| Formula | Symmetry | Case | Method | Remark | Result |
|---|---|---|---|---|---|
| (010)-oriented orthorhombic Cu$_2$MnGeSe$_4$ surface | No. 31 | top layer 2 Se, then 2 Cu, from the bulk band edges | DFT-HSE06 | - | surface ionization energy 5.6 eV |
| fcc Au(110) grown on rhombohedral KLaTe$_2$(0001), coincidence cell 3 | - | - | r2SCAN+rVV10 | - | shortest distance across 3.03 Å; interface dipole 2.40 eV |
| orthorhombic La$_2$Pd$_4$Cu$_3$ | No. 64 | - | DFT-r2SCAN | - | states at the Fermi level per eV per atom of its element (La 5d) 0.64; states at the Fermi level per eV per atom of its element (La 4f) 0.049; states at the Fermi level per eV per atom of its element (Pd 4d) 0.12; states at the Fermi level per eV per atom of its element (Cu 3d) 0.088 |
| C$_{49}$-TiSi$_2$ in contact with Si(111), with Cl segregated at the interface | - | - | DFT-r2SCAN | - | interface energy 1.13 J/m² |
| RaRe2O8 | P-3m1 | - | r2SCAN+rVV10 | - | layer thickness between outermost nuclei 7.21 Å; layer strain when freed 1.5 %; layer spacing in the crystal 4.87 Å; shortest contact between layers 3.05 Å |
| wurtzite InP | No. 186 | Zn dopant on an In site (Zn$_\text{In}$) | a hydrogen-like model (on r2SCAN's band mass) | a hydrogen-like estimate | defect's deepest level, from the nearer band edge 0.06 eV; dopant acceptor level above the valence-band top 0.06 eV |
| orthorhombic CuScHfSe$_4$ | No. 74 | Sc antisite on the Cu site (Sc$_\text{Cu}$), at the chemical potential limit most favorable to the defect | r2SCAN with HSE06 band edges | further charges may be stable | formation energy with Fermi level in mid gap 0.54 eV |
| (100)-oriented orthorhombic ZrAsS surface | No. 71 | 8.9-Å-thick slab | DFT-PBEsol | - | density of states within about 0.2 eV of the Fermi level 0.130 states/eV per atom |